Computed values

Q: What does r²SCAN+rVV10 give for SbSiTe4 [P3]?
A: The conventional cell volume is 2529 Å³ and the number of formula units Z is 13.

Q: What does PET-MAD-S 1.6 (machine-learned potential) give for ZrS2 [P21/c]?
A: The conventional cell volume is 251.0 Å³ and the number of formula units Z is 4.

Q: What does DFT (PBE) give for SnGe2S3 [I4/mmm]?
A: The conventional cell volume (Z = 2) is 263.1 Å³ and the volume per atom is 21.92 Å³.

Q: What does r²SCAN+rVV10 give for AgCuPdIn [F-43m]?
A: The conventional cell volume (16 atoms) is 253.9 Å³.